CoTa₂F₁₂ (P-1) / r2SCAN+U+rVV10 / 45 component of the elastic stiffness tensor in Voigt notation 0.1 GPa / 46 component of the elastic stiffness tensor in Voigt notation -1.4 GPa / 56 component of the elastic stiffness tensor in Voigt notation -5.1 GPa
CaAl2O4 (P63) / r²SCAN / 11 component of the elastic stiffness tensor in Voigt notation 176 GPa / 12 component of the elastic stiffness tensor in Voigt notation 83.4 GPa / 13 component of the elastic stiffness tensor in Voigt notation 40.1 GPa / 33 component of the elastic stiffness tensor in Voigt notation 116 GPa / 44 component of the elastic stiffness tensor in Voigt notation 43.1 GPa
NbPdSi (Pnma) / r²SCAN / 44 component of the elastic stiffness tensor in Voigt notation 102 GPa / 55 component of the elastic stiffness tensor in Voigt notation 92.7 GPa / 66 component of the elastic stiffness tensor in Voigt notation 125 GPa
ScInAl (P-6m2) / r²SCAN / 11 component of the elastic stiffness tensor in Voigt notation 145 GPa / 12 component of the elastic stiffness tensor in Voigt notation 59.6 GPa / 13 component of the elastic stiffness tensor in Voigt notation 48.7 GPa / 33 component of the elastic stiffness tensor in Voigt notation 123 GPa / 44 component of the elastic stiffness tensor in Voigt notation 63.8 GPa
La₂Pd₂Al₃ (C2/m) / r²SCAN / 44 component of the elastic stiffness tensor in Voigt notation 54.0 GPa / 55 component of the elastic stiffness tensor in Voigt notation 38.1 GPa / 66 component of the elastic stiffness tensor in Voigt notation 25.9 GPa / 15 component of the elastic stiffness tensor in Voigt notation -0.1 GPa / 25 component of the elastic stiffness tensor in Voigt notation -9.5 GPa / 35 component of the elastic stiffness tensor in Voigt notation 15.7 GPa
Au₃AlBi₂ (Pm) / r²SCAN / 44 component of the elastic stiffness tensor in Voigt notation 26.8 GPa / 55 component of the elastic stiffness tensor in Voigt notation 26.9 GPa / 66 component of the elastic stiffness tensor in Voigt notation 36.7 GPa / 15 component of the elastic stiffness tensor in Voigt notation -6.7 GPa / 25 component of the elastic stiffness tensor in Voigt notation -14.2 GPa / 35 component of the elastic stiffness tensor in Voigt notation -1.2 GPa
RbAuO₂ (Cmcm) / r²SCAN / 11 component of the elastic stiffness tensor in Voigt notation 20.0 GPa / 12 component of the elastic stiffness tensor in Voigt notation 23.5 GPa / 13 component of the elastic stiffness tensor in Voigt notation 15.6 GPa / 22 component of the elastic stiffness tensor in Voigt notation 70.2 GPa / 23 component of the elastic stiffness tensor in Voigt notation 31.8 GPa / 33 component of the elastic stiffness tensor in Voigt notation 176 GPa
Y3Ag3Ga8 (Immm) / r²SCAN / 44 component of the elastic stiffness tensor in Voigt notation 60.7 GPa / 55 component of the elastic stiffness tensor in Voigt notation 46.8 GPa / 66 component of the elastic stiffness tensor in Voigt notation 69.2 GPa
C₁₃H₁₂N₂O₃ (P-1) / r2SCAN+rVV10 / 45 component of the elastic stiffness tensor in Voigt notation -1.4 GPa / 46 component of the elastic stiffness tensor in Voigt notation -2.6 GPa / 56 component of the elastic stiffness tensor in Voigt notation -1.6 GPa
CuCo₃(PO₄)₄ (Pm) / r2SCAN+U / 44 component of the elastic stiffness tensor in Voigt notation 50.4 GPa / 55 component of the elastic stiffness tensor in Voigt notation 46.9 GPa / 66 component of the elastic stiffness tensor in Voigt notation 34.7 GPa / 15 component of the elastic stiffness tensor in Voigt notation 5.3 GPa / 25 component of the elastic stiffness tensor in Voigt notation 0.9 GPa / 35 component of the elastic stiffness tensor in Voigt notation 10.4 GPa
Ba₄YPt₃O₁₂ (C2/m) / r²SCAN / 46 component of the elastic stiffness tensor in Voigt notation 6.5 GPa
C₁₀H₈CdN₆Se₂ (P2₁/c) / r2SCAN+rVV10 / 46 component of the elastic stiffness tensor in Voigt notation -2.3 GPa
NiAu2F8 (P21/c) / r2SCAN+U / 44 component of the elastic stiffness tensor in Voigt notation 19.1 GPa / 55 component of the elastic stiffness tensor in Voigt notation 36.2 GPa / 66 component of the elastic stiffness tensor in Voigt notation 9.6 GPa / 15 component of the elastic stiffness tensor in Voigt notation -0.6 GPa / 25 component of the elastic stiffness tensor in Voigt notation -1.2 GPa / 35 component of the elastic stiffness tensor in Voigt notation 8.7 GPa
TaCo₃In₂ (P4/mmm) / r²SCAN / 11 component of the elastic stiffness tensor in Voigt notation 250 GPa / 12 component of the elastic stiffness tensor in Voigt notation 124 GPa / 13 component of the elastic stiffness tensor in Voigt notation 105 GPa / 33 component of the elastic stiffness tensor in Voigt notation 210 GPa / 44 component of the elastic stiffness tensor in Voigt notation 82.2 GPa / 66 component of the elastic stiffness tensor in Voigt notation 103 GPa
aramayoite (Ag₃BiSb₂S₆) / r²SCAN / 44 component of the elastic stiffness tensor in Voigt notation 11.4 GPa / 55 component of the elastic stiffness tensor in Voigt notation 10.8 GPa / 66 component of the elastic stiffness tensor in Voigt notation 24.7 GPa / 14 component of the elastic stiffness tensor in Voigt notation -0.5 GPa / 15 component of the elastic stiffness tensor in Voigt notation -0.6 GPa / 16 component of the elastic stiffness tensor in Voigt notation 0.2 GPa
V(BF₄)₂ (C2/m) / r2SCAN+U+rVV10 / 46 component of the elastic stiffness tensor in Voigt notation -4.8 GPa
Ca₂ScSbO₆ (C2/m) / r²SCAN / 44 component of the elastic stiffness tensor in Voigt notation 91.7 GPa / 55 component of the elastic stiffness tensor in Voigt notation 100 GPa / 66 component of the elastic stiffness tensor in Voigt notation 71.4 GPa / 15 component of the elastic stiffness tensor in Voigt notation 1.0 GPa / 25 component of the elastic stiffness tensor in Voigt notation -15.8 GPa / 35 component of the elastic stiffness tensor in Voigt notation -20.3 GPa
TiRh₂ (Pnma) / r²SCAN / 11 component of the elastic stiffness tensor in Voigt notation 363 GPa / 12 component of the elastic stiffness tensor in Voigt notation 172 GPa / 13 component of the elastic stiffness tensor in Voigt notation 157 GPa / 22 component of the elastic stiffness tensor in Voigt notation 336 GPa / 23 component of the elastic stiffness tensor in Voigt notation 185 GPa / 33 component of the elastic stiffness tensor in Voigt notation 347 GPa
CaMgF₄ (C2/c) / r²SCAN / 44 component of the elastic stiffness tensor in Voigt notation 43.6 GPa / 55 component of the elastic stiffness tensor in Voigt notation 50.9 GPa / 66 component of the elastic stiffness tensor in Voigt notation 36.0 GPa / 15 component of the elastic stiffness tensor in Voigt notation -1.4 GPa / 25 component of the elastic stiffness tensor in Voigt notation -1.8 GPa / 35 component of the elastic stiffness tensor in Voigt notation -6.1 GPa
Zr₃GeC (Cmcm) / r²SCAN / 44 component of the elastic stiffness tensor in Voigt notation 103 GPa / 55 component of the elastic stiffness tensor in Voigt notation 115 GPa / 66 component of the elastic stiffness tensor in Voigt notation 123 GPa
YCrTiO₆ (Cc) / r2SCAN+U / 44 component of the elastic stiffness tensor in Voigt notation 78.5 GPa / 55 component of the elastic stiffness tensor in Voigt notation 67.9 GPa / 66 component of the elastic stiffness tensor in Voigt notation 73.2 GPa / 15 component of the elastic stiffness tensor in Voigt notation -18.0 GPa / 25 component of the elastic stiffness tensor in Voigt notation 32.8 GPa / 35 component of the elastic stiffness tensor in Voigt notation 9.1 GPa
Ta3Mo2B6 (Cmmm) / r²SCAN / 44 component of the elastic stiffness tensor in Voigt notation 240 GPa / 55 component of the elastic stiffness tensor in Voigt notation 257 GPa / 66 component of the elastic stiffness tensor in Voigt notation 213 GPa
Ca3Ni2Ga4 (C2/m) / r²SCAN / 44 component of the elastic stiffness tensor in Voigt notation 52.6 GPa / 55 component of the elastic stiffness tensor in Voigt notation 19.0 GPa / 66 component of the elastic stiffness tensor in Voigt notation 34.8 GPa / 15 component of the elastic stiffness tensor in Voigt notation -7.0 GPa / 25 component of the elastic stiffness tensor in Voigt notation 11.3 GPa / 35 component of the elastic stiffness tensor in Voigt notation -7.1 GPa
Zr₃GaC (Cmcm) / r²SCAN / 44 component of the elastic stiffness tensor in Voigt notation 95.3 GPa / 55 component of the elastic stiffness tensor in Voigt notation 101 GPa / 66 component of the elastic stiffness tensor in Voigt notation 115 GPa
Ag₂Cr₂O₇ (disilver dichromate) (P-1) / r²SCAN / 45 component of the elastic stiffness tensor in Voigt notation 0.7 GPa / 46 component of the elastic stiffness tensor in Voigt notation -0.4 GPa / 56 component of the elastic stiffness tensor in Voigt notation 2.6 GPa
C₁₀H₁₀Br₄MnN₂ (C2/c) / r2SCAN+rVV10 / 46 component of the elastic stiffness tensor in Voigt notation -0.3 GPa
C₁₀H₁₄ClMnN₅O₅ (P-1) / r2SCAN+rVV10 / 11 component of the elastic stiffness tensor in Voigt notation 27.1 GPa / 12 component of the elastic stiffness tensor in Voigt notation 13.5 GPa / 13 component of the elastic stiffness tensor in Voigt notation 14.1 GPa / 22 component of the elastic stiffness tensor in Voigt notation 65.0 GPa / 23 component of the elastic stiffness tensor in Voigt notation 28.2 GPa / 33 component of the elastic stiffness tensor in Voigt notation 32.7 GPa
Sc₄BiSbN (Cmcm) / r²SCAN / 11 component of the elastic stiffness tensor in Voigt notation 167 GPa / 12 component of the elastic stiffness tensor in Voigt notation 47.3 GPa / 13 component of the elastic stiffness tensor in Voigt notation 37.5 GPa / 22 component of the elastic stiffness tensor in Voigt notation 175 GPa / 23 component of the elastic stiffness tensor in Voigt notation 47.5 GPa / 33 component of the elastic stiffness tensor in Voigt notation 167 GPa
Ba3Ga2Al2 (Immm) / r²SCAN / 11 component of the elastic stiffness tensor in Voigt notation 74.1 GPa / 12 component of the elastic stiffness tensor in Voigt notation 11.3 GPa / 13 component of the elastic stiffness tensor in Voigt notation 9.0 GPa / 22 component of the elastic stiffness tensor in Voigt notation 52.4 GPa / 23 component of the elastic stiffness tensor in Voigt notation 26.3 GPa / 33 component of the elastic stiffness tensor in Voigt notation 35.9 GPa
FeB₄O₇ (P2₁/m) / r2SCAN+U / 44 component of the elastic stiffness tensor in Voigt notation 128 GPa / 55 component of the elastic stiffness tensor in Voigt notation 100 GPa / 66 component of the elastic stiffness tensor in Voigt notation 137 GPa / 15 component of the elastic stiffness tensor in Voigt notation -35.4 GPa / 25 component of the elastic stiffness tensor in Voigt notation -7.3 GPa / 35 component of the elastic stiffness tensor in Voigt notation -3.8 GPa
C₁₇H₁₄Cu₂I₂NP (P-1) / r2SCAN+rVV10 / 44 component of the elastic stiffness tensor in Voigt notation 7.2 GPa / 55 component of the elastic stiffness tensor in Voigt notation 3.6 GPa / 66 component of the elastic stiffness tensor in Voigt notation 4.7 GPa / 14 component of the elastic stiffness tensor in Voigt notation 0.0 GPa / 15 component of the elastic stiffness tensor in Voigt notation -0.5 GPa / 16 component of the elastic stiffness tensor in Voigt notation -0.2 GPa
orthorhombic trilithium hexafluoroferrate / r2SCAN+U and HSE06 / 11 component of the elastic stiffness tensor in Voigt notation 85.4 GPa / 12 component of the elastic stiffness tensor in Voigt notation 40.8 GPa / 13 component of the elastic stiffness tensor in Voigt notation 33.9 GPa / 22 component of the elastic stiffness tensor in Voigt notation 110 GPa / 23 component of the elastic stiffness tensor in Voigt notation 44.4 GPa / 33 component of the elastic stiffness tensor in Voigt notation 128 GPa